Simulation summary

LaZn₁₁Ga (space group C2/m, no. 12)
functional: r2SCAN
remark: metallic, and in good metals electrons carry most of the heat
Pugh's ratio B/G: 1.60
longitudinal sound velocity vL: 4.60 km/s
transverse wave speed cT: 2.69 km/s
mean sound velocity vm: 2.98 km/s
Debye temperature: 353 K
glass limit of κ_lat: 0.88 W/m·K

SrAg₅Zn₂ (space group Immm, no. 71)
functional: r2SCAN
remark: metallic, and in good metals electrons carry most of the heat
Pugh's ratio B/G: 3.54
longitudinal sound velocity vL: 3.46 km/s
transverse wave speed cT: 1.57 km/s
mean sound velocity vm: 1.76 km/s
Debye temperature: 193 K
glass limit of κ_lat: 0.50 W/m·K

Ca₄Zn₂In (space group R3̄m, no. 166)
functional: r2SCAN
remark: metallic, and in good metals electrons carry most of the heat
Pugh's ratio B/G: 1.83
longitudinal sound velocity vL: 3.77 km/s
transverse wave speed cT: 2.12 km/s
mean sound velocity vm: 2.36 km/s
Debye temperature: 229 K
glass limit of κ_lat: 0.47 W/m·K

C₁₆H₁₄N₂O₄ (space group P1̄, no. 2)
functional: r2SCAN+rVV10
Pugh's ratio B/G: 2.14
longitudinal sound velocity vL: 4.63 km/s
transverse wave speed cT: 2.49 km/s
mean sound velocity vm: 2.78 km/s
Debye temperature: 396 K
glass limit of κ_lat: 1.2 W/m·K

kravtsovite (PdAg₂S)
functional: r2SCAN
remark: metallic, and in good metals electrons carry most of the heat
Pugh's ratio B/G: 5.50
longitudinal sound velocity vL: 3.52 km/s
transverse wave speed cT: 1.35 km/s
mean sound velocity vm: 1.53 km/s
Debye temperature: 176 K
glass limit of κ_lat: 0.52 W/m·K

CaPd₂Ga (space group P6₃/mmc, no. 194)
functional: r2SCAN
remark: metallic, and in good metals electrons carry most of the heat
Pugh's ratio B/G: 2.06
longitudinal sound velocity vL: 3.95 km/s
transverse wave speed cT: 2.15 km/s
mean sound velocity vm: 2.39 km/s
Debye temperature: 266 K
glass limit of κ_lat: 0.64 W/m·K

MgAu₂Zn₆ (space group C2/m, no. 12)
functional: r2SCAN
remark: metallic, and in good metals electrons carry most of the heat
Pugh's ratio B/G: 3.74
longitudinal sound velocity vL: 3.55 km/s
transverse wave speed cT: 1.58 km/s
mean sound velocity vm: 1.78 km/s
Debye temperature: 210 K
glass limit of κ_lat: 0.59 W/m·K

Ni₂FeRhO₆ (space group R3, no. 146)
functional: r2SCAN+U
Pugh's ratio B/G: 2.36
longitudinal sound velocity vL: 7.12 km/s
transverse wave speed cT: 3.70 km/s
mean sound velocity vm: 4.14 km/s
Debye temperature: 574 K
glass limit of κ_lat: 1.7 W/m·K

BaCuSe2 (space group P4/nmm)
functional: r2SCAN+rVV10
remark: metallic, and in good metals electrons carry most of the heat
Pugh's ratio B/G: 2.57
longitudinal sound velocity vL: 3.68 km/s
transverse wave speed cT: 1.86 km/s
mean sound velocity vm: 2.09 km/s
Debye temperature: 212 K
glass limit of κ_lat: 0.48 W/m·K

SmOs2Si2 (space group I4/mmm)
functional: r2SCAN
remark: metallic, and in good metals electrons carry most of the heat
Pugh's ratio B/G: 1.76
longitudinal sound velocity vL: 5.06 km/s
transverse wave speed cT: 2.87 km/s
mean sound velocity vm: 3.20 km/s
Debye temperature: 370 K
glass limit of κ_lat: 0.91 W/m·K

Ca3PdAl3Si2 (space group P-62m)
functional: r2SCAN
remark: metallic, and in good metals electrons carry most of the heat
Pugh's ratio B/G: 1.35
longitudinal sound velocity vL: 6.66 km/s
transverse wave speed cT: 4.07 km/s
mean sound velocity vm: 4.49 km/s
Debye temperature: 492 K
glass limit of κ_lat: 1.1 W/m·K

SrBi2O3(TeO3) (space group R3)
functional: r2SCAN
Pugh's ratio B/G: 1.87
longitudinal sound velocity vL: 2.78 km/s
transverse wave speed cT: 1.55 km/s
mean sound velocity vm: 1.73 km/s
Debye temperature: 198 K
glass limit of κ_lat: 0.49 W/m·K